cubic Li2 Mg1 Mn3 O8 in #212 was studied in r²SCAN+U, where its average QTAIM atomic volume of Li equals 3.1 Å³, its average QTAIM atomic volume of Mg equals 4.5 Å³, its average QTAIM atomic volume of Mn equals 6.6 Å³ and its average QTAIM atomic volume of O equals 13.3 Å³.

OsAl in Pm-3m was studied in r2SCAN, where its average QTAIM atomic volume of Os equals 22.8 Å³ and its average QTAIM atomic volume of Al equals 4.1 Å³.

Ni13Pt3 in Amm2 was studied in r2SCAN, where its average QTAIM atomic volume of Ni equals 10.5 Å³ and its average QTAIM atomic volume of Pt equals 16.2 Å³.

Within r²SCAN+U, orthorhombic Fe1 Ga1 O5 Sr2 in #36 is found to have an average QTAIM atomic volume of Sr of 15.6 Å³, an average QTAIM atomic volume of Fe of 8.4 Å³, an average QTAIM atomic volume of Ga of 8.5 Å³ and an average QTAIM atomic volume of O of 14.0 Å³.